DFT results

Calculations on thallium mercury chloride (TlHgCl3) (Pnma) with r2SCAN+rVV10 yield a main component V_zz of the EFG tensor at Tl of -3.25 ×10²¹ V/m² and an electric field gradient asymmetry η at the thallium nucleus of 0.42.
With r2SCAN+rVV10, we obtain for C18H11BrN3O4Re (P-1) a main component V_zz of the EFG tensor at Re of 18.6 ×10²¹ V/m², an electric field gradient asymmetry η at the rhenium nucleus of 0.54, a Re NQCC (absolute value) of 871 MHz, a max. NQR freq. (Re) of 248 MHz, a main component V_zz of the EFG tensor at Br of 24.3 ×10²¹ V/m² and an electric field gradient asymmetry η at the bromine nucleus of 0.25.
Calculations on ruthenium silver antimonide (RuAgSb6) (C2/m) with r2SCAN+rVV10 yield a main component V_zz of the EFG tensor at Ru of 2.75 ×10²¹ V/m², an electric field gradient asymmetry η at the ruthenium nucleus of 0.43, a Ru NQCC (absolute value) of 30.6 MHz, a max. NQR freq. (Ru) of 8.88 MHz, a main component V_zz of the EFG tensor at Ag of 0.72 ×10²¹ V/m² and an electric field gradient asymmetry η at the silver nucleus of 0.38.
Calculations on rubidium lead lanthanum bromide (RbPb2LaBr8) (P2/m) with r2SCAN+rVV10 yield a main component V_zz of the EFG tensor at La of -3.74 ×10²¹ V/m², an electric field gradient asymmetry η at the lanthanum nucleus of 0.87, a La NQCC (absolute value) of 18.6 MHz and a max. NQR freq. (La) of 3.67 MHz.